## ordered W0.375Mo0.625 (Amm2)
DFT-r2SCAN results
absorptive part of the interband relative permittivity at 0.5 eV: 26
absorptive part of the interband relative permittivity at 0.75 eV: 24
absorptive part of the interband relative permittivity at 1 eV: 21
absorptive part of the interband relative permittivity at 1.25 eV: 18
absorptive part of the interband relative permittivity at 1.5 eV: 20
absorptive part of the interband relative permittivity at 2 eV: 30

## AgC2N3 (P3_121)
r2SCAN+rVV10 and r2SCAN results
wavenumber of the most intense infrared band: 2302 1/cm
integrated IR intensity (strongest peak): 3543 km/mol
total IR intensity: 4286 km/mol
max. polar LO freq.: 2388 1/cm